Computed values

GGA-PBEsol gives hcp nickel a volume of the conventional unit cell (2 atoms) of 20.77 Å³. GGA-PBEsol gives ordered CdSe0.5Te0.5 (#26) a cell volume V of 248.4 Å³ and a number of atoms in the cell of 8. AM05 gives cubic RbCdF3 (Pm-3m) a cell volume V of 88.33 Å³ and a number of atoms in the cell of 5. r2SCAN+rVV10 predicts that Cs2CrNp2Se6 (#12) has a unit cell volume (Z = 2) of 721.4 Å³. GGA-PBEsol gives Mg4IrAgSn2 (P-6m2) a unit cell volume of 159.4 Å³, a number of formula units Z of 1 and a volume per atom of 19.92 Å³. HSE06 gives Cd2Hg2SSe3 (P3m1) a unit cell volume of 226.8 Å³ and a number of formula units Z of 1. CHGNet 0.3.0 (machine-learned potential) predicts that PbFe2ZrO6 (R3) has a unit-cell volume (hexagonal axes) of 378.4 Å³, a number of atoms in the cell of 30 and a volume per atom of 12.61 Å³. vdW-DF3-opt2 predicts that AuPO3 (#20) has a unit cell volume of 305.4 Å³ and a number of atoms in the cell of 20. r²SCAN predicts that Th2PbC (#194) has a volume of the conventional unit cell of 205.1 Å³, a number of atoms in the cell of 8 and a volume per atom of 25.64 Å³. PET-MAD-S 1.6 (machine-learned potential) gives Sc5AlN6 (P2/m) a unit cell volume of 129.5 Å³ and a number of formula units Z of 1. r2SCAN+D3(BJ)-ATM gives MgHfIrAl (F-43m) a volume of the conventional unit cell of 258.4 Å³, a number of formula units Z of 4 and a volume per atom of 16.15 Å³. r2SCAN+SOC gives SrIrAl4Si2 (#123) a cell volume V (8 atoms) of 147.8 Å³.